formula & space group & method & maximum polar LO phonon wavenumber [cm-1] \\
\hline
alpha-NaFeO2-type SrHfN2 & R-3m & r²SCAN & 569 \\
CuPtF6 & #2 & r²SCAN and HSE06 & 654 \\